{"formula": "Ac-Ir-In compound AcIr2In2", "sg": "I4/mmm", "xc": "r2SCAN+rVV10", "net spin moment [μ_B/atom]": 0.00}
{"formula": "MnNiP (manganese nickel phosphide)", "sg": "P-62m", "case": "(10-10) face, Mn termination above P", "xc": "r²SCAN", "surface energy γ [J/m2]": 1.50}
{"formula": "Tl2Cu3(SeO3)6", "sg": "P-1", "xc": "r2SCAN+U with independent particles and r2SCAN+U's gap, at 589 nm", "birefringence Δn at 589 nm for a photon energy below the direct gap": 0.407, "n at 589 nm (for ħω < direct Eg)": 2.36}
{"formula": "ReSTe", "sg": "P-1", "case": "2D sheet, 1 monolayer", "xc": "rVV10", "conduction band minimum below the vacuum level [eV]": 4.22}
{"formula": "Cs3Rb3H3Br2Cl", "sg": "Cm", "xc": "PET-MAD-S 1.6 (machine-learned potential)", "polycrystalline shear wave velocity [km/s]": 1.460, "θD from the mean sound velocity [K]": 145.4}
{"formula": "RaBiO3", "sg": "C2/m", "xc": "r²SCAN", "electric field gradient Vzz at Ra [×10²¹ V/m²]": -4.36, "electric field gradient asymmetry η at the radium nucleus": 0.68}
{"formula": "Mg-Nb-Ru compound MgNb5Ru6", "sg": "Immm", "xc": "r²SCAN", "Drude plasma energy ħΩ_p [eV]": 2.67, "Fermi-surface rms average of vF [×10⁵ m/s]": 2.47, "bulk resistivity × electron mean free path [×10⁻¹⁶ Ω m²]": 20.0, "ħω_p,min [eV]": 2.59, "maximum plasma energy ħω_p [eV]": 2.72, "resistivity scaling figure of merit ρλ for the best axis [×10⁻¹⁶ Ω m²]": 18.8}
{"formula": "LaIrGe3 (lanthanum iridium germanide)", "sg": "I4mm", "xc": "HSE06 + SOC", "thermoelectric power of the undoped crystal at 300 K with density-of-states scattering [μV K⁻¹]": 1, "thermoelectric power of the undoped crystal at 600 K with density-of-states scattering [μV K⁻¹]": 3, "thermoelectric power of the undoped crystal at 900 K with density-of-states scattering [μV K⁻¹]": 4}
{"formula": "CdZn2TeSe2", "sg": "Cm", "xc": "LDA", "average volume per atom [Å^3/atom]": 25.4}
{"formula": "BaCa3O4", "sg": "P63/mmc", "xc": "rigid-ion Morse (force field)", "average volume per atom [Å^3/atom]": 15.7}
{"formula": "Hf2Mn3Al", "sg": "P63/mmc", "xc": "r²SCAN", "average volume per atom [Å^3/atom]": 16.2}
{"formula": "Rb2PdCl3I(110) slab", "sg": "Amm2", "case": "slab thickness = 8.2 Å", "xc": "r²SCAN", "conduction band minimum below the vacuum level [eV]": 3.91}